First-principles data

CuMn₂(PO₄)₃ (space group P1̄, no. 2); r²SCAN+U; me* at 12° from [101̄]: 6.2 m_e; me* at 11° from [101]: 24 m_e
alpha-VO(TeO₃) (space group P2₁/c, no. 14); r²SCAN+U; effective mass of electrons at an angle of 32° to the crystallographic c axis: 2.0 m_e; electron effective mass along the b axis: 3.3 m_e; effective mass of electrons at an angle of 32° to the normal of the (100) plane: 7.3 m_e
AlTi2V2S8 (space group Imm2); DFT-r2SCAN; electron effective mass along the b axis: 0.52 m_e; effective mass of electrons along the crystallographic a axis: 0.66 m_e
Cs₂Ac₂PuO₆ (space group C2/m, no. 12); DFT-r2SCAN; effective mass of electrons along the crystallographic a axis: 4.7 m_e; electron effective mass along the b axis: 4.9 m_e; electron effective mass perpendicular to the ab plane: 20 m_e
K2CuTaSe4 (space group Fddd); r²SCAN+rVV10; effective mass of electrons along the crystallographic a axis: 0.99 m_e; electron effective mass along the b axis: 2.0 m_e; electron effective mass along c: 11 m_e
SrEuNiO₂Br₂ (space group I4mm, no. 107); r²SCAN+U; in-plane (ab) electron effective mass: 50 m_e; electron effective mass along c: 8.3 m_e
K3OCl (space group Pnma); r²SCAN+rVV10; effective mass of electrons along the crystallographic a axis: 0.43 m_e; electron effective mass along the b axis: 0.45 m_e; electron effective mass along c: 0.45 m_e
Sr₂TiO₄ (space group P2₁/c, no. 14); DFT-r2SCAN; me* at 17° from the ab-plane normal: 1.5 m_e; electron effective mass along the b axis: 1.7 m_e; electron m* at 17° relative to the a axis: 2.3 m_e
Li₃YBr₆ (space group C2, no. 5); r²SCAN+rVV10; effective mass of electrons at an angle of 4° to the normal of the (100) plane: 1.4 m_e; electron effective mass along the b axis: 1.5 m_e; effective mass of electrons at an angle of 4° to the crystallographic c axis: 1.6 m_e
C₂H₈N₂S₂Zn₂ (space group Pbca, no. 61); r²SCAN+rVV10; effective mass of electrons along the crystallographic a axis: 0.32 m_e; electron effective mass along c: 0.38 m_e; electron effective mass along the b axis: 0.95 m_e
RbTlF₂ (space group Pmc2₁, no. 26); DFT-r2SCAN; electron effective mass along the b axis: 0.30 m_e; effective mass of electrons along the crystallographic a axis: 0.39 m_e; electron effective mass along c: 2.4 m_e
SrCuAtO₆ (space group P312, no. 149); DFT-r2SCAN; in-plane (ab) electron effective mass: 7.3 m_e; electron effective mass along c: 13 m_e
Li(NH₃)B₃H₈ (space group Cc, no. 9); r²SCAN+rVV10; me* at 3° from [101̄]: 0.84 m_e; electron effective mass along the b axis: 0.98 m_e; me* at 6° from [101]: 1.7 m_e
Cd₃Ga₂Te₆ (space group C2, no. 5); r²SCAN+rVV10; electron effective mass along the b axis: 0.14 m_e; electron effective mass along c: 0.14 m_e; electron effective mass m* parallel to the reciprocal axis a*: 0.17 m_e
CsYSnCl₆ (space group P312, no. 149); r²SCAN+rVV10; in-plane (ab) electron effective mass: 2.2 m_e; electron effective mass along c: 3.6 m_e
TlLaBr₄ (space group C2/c, no. 15); r²SCAN+rVV10; effective mass of electrons at an angle of 5° to the crystallographic c axis: 8.7 m_e